First-principles data

formula; symmetry; system; functional; tensile surface stress averaged over directions [N/m]
tetragonal BaMn₂Ge₂ (101) surface; I4/mmm; top layer Ge, then Mn; r2SCAN; -0.1
BaPb; Cmcm; (001) surface, ending in half a plane of BaPb over BaPb; r2SCAN; 0.5